YScZnIn (space group F-43m); DFT (PBEsol); unit cell volume (Z = 4): 350.3 Å³
wurtzite ZnTe (space group P63mc); Stillinger-Weber (force field); cell volume: 113.5 Å³; number of atoms in the cell: 4
EuAlF5 (space group Immm); DFT (r2SCAN); unit cell volume: 210.0 Å³; number of atoms in the cell: 14; volume per atom: 15.00 Å³
Fe₃Ti₂Sb₂ (space group R3m); DFT (r2SCAN); unit-cell volume (hexagonal axes): 320.0 Å³; number of formula units Z: 3
LaLuO3 (space group I4/mcm); vdW-DF-cx; volume of the unit cell (Z = 4): 289.0 Å³
SnTi₂PbO₆ (space group P4mm); MACE-MPA-0 (machine-learned potential) (remark: doubtful: it relaxed to a cell whose proportions differ from the given one's by over 8%); volume of the conventional unit cell (Z = 1): 145.6 Å³
Be2Ge2AsP3 (space group C2); hybrid DFT (HSE06); conventional cell volume: 287.0 Å³; number of atoms in the cell: 16
Ti₃Mg₂ (space group I4/mmm); DFT (r2SCAN); conventional cell volume (Z = 2): 190.5 Å³
CsHg2InSe4 (space group I222); DFT (PBEsol); unit-cell volume (16 atoms): 526.7 Å³
ordered Cd₀.₈Zn₀.₂S (space group I4̄m2); DFT (PBEsol); cell volume: 470.3 Å³; number of atoms in the cell: 20
VNbTi₂O₈ (space group C222); DFT (PBE); unit-cell volume (Z = 2): 288.7 Å³; volume per atom: 12.03 Å³
HgBr (space group P3̄m1); r²SCAN+rVV10; cell volume V: 122.4 Å³; number of atoms in the cell: 4
NbZrO₄ (space group C2/m); DFT (r2SCAN); unit cell volume (Z = 4): 336.3 Å³
Pt5Ge2Si3 (space group C2/m); DFT (PBEsol); cell volume V (20 atoms): 321.3 Å³
CuO (space group P42/mmc); DFT (r2SCAN); conventional cell volume (4 atoms): 42.93 Å³; volume per atom: 10.73 Å³
KB₆ (space group Pm3̄m); HSE06+D3; unit cell volume: 72.66 Å³; number of formula units Z: 1
GaPd₂ (space group C2/m); HISS; volume of the unit cell (12 atoms): 176.2 Å³; volume per atom: 14.68 Å³
RbCs₂Br₃F₆ (space group C2/m); r²SCANh; conventional cell volume (24 atoms): 710.1 Å³
Mo₂HfSe₄Te₂ (space group P3m1); r²SCAN+rVV10; unit cell volume (Z = 1): 219.8 Å³; volume per atom: 24.43 Å³
NiGeO₂ (space group P1); r²SCAN+U; conventional cell volume (Z = 2): 100.5 Å³
Hf₃Cu₃S₈ (space group R3̄m); DFT (r2SCAN); conventional cell volume (hexagonal axes, Z = 3): 815.6 Å³; volume per atom: 19.42 Å³
SrP2O6 (space group C2); DFT (r2SCAN); unit cell volume (Z = 2): 254.7 Å³; volume per atom: 14.15 Å³
Mg₃BaO₄ (space group Cm); DFT (r2SCAN); conventional cell volume: 237.1 Å³; number of atoms in the cell: 16
HgCd₃Te₄ (space group P4̄3m); DFT (LDA); cell volume: 261.9 Å³; number of formula units Z: 1
nisbite (NiSb₂); DFT (PBEsol); conventional cell volume: 123.8 Å³; number of formula units Z: 2; volume per atom: 20.64 Å³
Hf₆CN₂ (space group P4₂/mnm); DFT (r2SCAN); cell volume (Z = 2): 281.7 Å³
TaZrAl4 (space group F-43m); DFT (r2SCAN); unit cell volume: 395.6 Å³; number of atoms in the cell: 24
LaCuO3 (space group R-3c); DFT (r2SCAN); unit cell volume (hexagonal axes): 344.4 Å³; number of formula units Z: 6; volume per atom: 11.48 Å³
Al₂GaBN₄ (space group Pmm2); PBE+D3(BJ); volume of the conventional unit cell (8 atoms): 93.54 Å³; volume per atom: 11.69 Å³
Ba2SmMgN3 (space group P21/m); r²SCAN+rVV10; volume of the conventional unit cell (Z = 4): 604.8 Å³
ordered HgS₀.₅Se₀.₅ (space group I4̄2d); N12; unit-cell volume (16 atoms): 441.7 Å³; volume per atom: 27.61 Å³
La2AsSb (space group P4/mmm); hybrid DFT (HSE06); cell volume: 129.1 Å³; number of formula units Z: 1; volume per atom: 32.27 Å³